Calculated properties

compound  symmetry  system  method  remark  result  experimental value
LaMnSbO6  P312  -  r2SCAN+U  -  E_f -2.44 eV atom⁻¹  -
PtPd2Ni5Si4  Pm  Ga substituting for Si (next to 5 Ni, 2 Pd and 2 Pt), 1 in 8  vdW-DF-cx  doubtful: it includes the strain energy of another functional's geometry  substitution energy E_sub 0.32 eV  -
rhombohedral ThB2C(01-15) surface  R-3m  -  r2SCAN meta-GGA  -  E_surf 1.96 J m-2  -
monoclinic Ti2TaRh3  P2/m  -  r2SCAN meta-GGA  -  average volume per atom 15.0 Å3/atom  -
triclinic C15H12BrNO2S  P-1  -  r2SCAN+rVV10  -  E_f -0.12 eV atom⁻¹  -
trigonal Ba3PdTe2O9  P-3m1  -  r2SCAN meta-GGA  -  avg. Bader vol. (Ba) 22.6 Å³; avg. Bader vol. (Pd) 14.1 Å³; avg. Bader vol. (Te) 10.6 Å³; avg. Bader vol. (O) 13.2 Å³  -
4H-SiC  -  P(C)–H(i) complex  r2SCAN meta-GGA  -  metastable (2+/+) defect level above the top of the valence band 1.34 eV; metastable (+/0) defect level above the top of the valence band 0.11 eV  -
monoclinic La5O2NS4  C2/m  -  r2SCAN + spin-orbit coupling  -  undoped electrical conductivity over relaxation time at 900 K 0.00014 ×10¹⁸ per Ω m s  -
Zr2AsTe  P63/mmc  -  r2SCAN meta-GGA  -  Vzz(Zr) 0.25 ×10²¹ V/m²; EFG asymmetry parameter η at the Zr site 0.00; Zr quadrupolar coupling magnitude 1.07 MHz; frequency of the uppermost Zr NQR line 0.322 MHz; Vzz(As) 2.17 ×10²¹ V/m²; EFG asymmetry parameter η at the As site 0.00  -
orthorhombic Mo2Co5Ir  Amm2  -  r2SCAN meta-GGA  metallic, and in good metals electrons carry most of the heat  K/G 1.87; vl 5.92 km/s; sound velocity vT (shear mode) 3.31 km/s; mean sound velocity vm 3.69 km/s; Debye temperature (ΘD) 478 K; lower limit of lattice thermal conductivity 1.3 W/(m K)  -
Cs2KInH6  Fm-3m  -  r2SCAN meta-GGA  -  energy above the convex hull 0.0 meV per atom; E_coh per atom 2.08 eV atom⁻¹; mass per unit volume 3.68 g/cm³  -
rhombohedral UPuO4  R-3m  -  HSE06 hybrid DFT  -  calculated band gap 1.01 eV  -
hexagonal TiMnGe  P-62m  -  r2SCAN meta-GGA  -  intraband plasma frequency 2.18 eV; rms Fermi velocity ⟨v_F²⟩^(1/2) 2.80 ×10⁵ m/s; λ × ρ0 32.0 ×10⁻¹⁶ Ω m²; lowest plasma frequency ωp 1.54 eV; ωp,max 3.10 eV; figure of merit ρλ along the optimal transport axis 17.6 ×10⁻¹⁶ Ω m²  -
monoclinic Na2LiCdF6  P21/c  -  r2SCAN meta-GGA  -  energy above the convex hull 50 meV per atom; E_coh per atom 3.53 eV atom⁻¹; mass per unit volume 3.82 g/cm³  -
Sr2ZnUO6  P21/c  -  r2SCAN meta-GGA  -  bulk modulus 127 GPa  -
orthorhombic Ca2BiCrO6  Cmc21  -  r2SCAN+U  -  ΘCW 3.5 K  -
CaMgMn2O4  R-3m  -  r2SCAN, with HSE06's ε∞  -  εs 18.8  -
trigonal Sr2SH2  P-3m1  -  GGA-PBEsol  -  average volume per atom 20.4 Å3/atom  -
α′-Ag3In  -  -  r2SCAN meta-GGA  -  room-temperature resistivity 5.7 μΩ·cm  -
monoclinic V2O3(SeO4)2  C2/c  point defect Va(V)  r2SCAN with HSE06 band edges  -  unpaired electron count at charge +2 1; unpaired electron count at charge +1 0.00; unpaired electron count at charge 0 1; unpaired electron count at charge -1 0.00; unpaired electron count at charge -2 1  -
Li2B2S5  Cmcm  -  r2SCAN meta-GGA  -  αh 2.74; Eb (hole polaron) 129 meV; polaron-renormalized hole effective mass 4.9 m₀; average ħω_LO 45 meV  -
tetragonal Fe8Pt  I4/mmm  -  r2SCAN meta-GGA  -  volume magnetization μ0M 2.37 T; spin polarization of the density of states at the Fermi level -42 %  -
orthorhombic CaPdSi2  Immm  -  r2SCAN meta-GGA  -  average volume per atom 18.3 Å3/atom  -
BaLaCuO2(BO3)  P4bm  -  HSE06 hybrid DFT  -  electronic contribution to the dielectric constant 4.06; index of refraction 2.01; birefringence 0.137; sub-bandgap reflectance 0.113; electronic polarisability 14.1 Å³ per formula unit  -
cubic ScF3  Pm-3m  -  r2SCAN meta-GGA  -  energy above the convex hull 0.0 meV per atom; E_coh per atom 5.92 eV atom⁻¹; mass per unit volume 2.59 g/cm³  cohesive energy 5.86 eV per atom (heats of formation), density 2.5 g/cm³
monoclinic AgAs2  P21/c  -  HSE06 + spin-orbit coupling  -  intrinsic charge-carrier density (ni, 600 K) 5.4e+15 cm⁻³; intrinsic charge-carrier density (ni, 900 K) 3.1e+17 cm⁻³  -
tetragonal MgCdZn2O4  I-42m  for T = 300 K  r2SCAN meta-GGA  -  phonon thermal conductivity in the a direction inside one 100 nm grain 7.7 W/(m K); lattice thermal conductivity κL of an individual 100 nm crystallite along the b axis 7.7 W/(m K); intragranular κ_lat along the c axis (grain size 100 nm) 5.8 W/(m K)  -
monoclinic PdAu4In(100) surface  C2/m  4.3 Å thick  DFT-LDA  doubtful  work function Φ 5.16 eV  -
Ru2GeP  P21/c  -  r2SCAN meta-GGA  -  bulk modulus 216 GPa  -
MgBe2N2(0001) [P-3m1]/Ta3N5(001) [Cmcm] interface  -  -  r2SCAN+rVV10  -  ideal work of separation 1.69 J m-2; shortest interatomic distance across the interface 1.67 Å; dipole potential step across the interface -0.392 eV  -
FrRbSeO3  P-3m1  -  r2SCAN shifted to the HSE06 gap  -  direct absorption onset at α = 1 μm⁻¹ 5.70 eV; calculated excess of the optical onset over the energy gap 0.19 eV; direct absorption onset at α = 10 μm⁻¹ 5.72 eV; direct-transition absorption coefficient α(589 nm) 0.00 per μm; ideal solar cell efficiency for a 0.5 μm thick absorber with direct absorption only 0.0 %  -
monoclinic Y4GeSe2S  P2/m  -  r2SCAN meta-GGA  -  shortest Y–Ge distance 2.80 Å; shortest Y–S distance 2.81 Å; shortest Y–Se distance 2.92 Å  -